Computed values

| Formula | Space group | Case | Method | Phonon ⟨Γ/ω⟩ at 300 K (MLIP, BTE) [%] |
|---|---|---|---|---|
| tetragonal ordered Ba0.5Sr0.5Cu2O2 | I-4m2, #119 | temperature: 300 | Boltzmann equation in PET-MAD, on a structure that the potential relaxed and DFT didn't | 27.11 |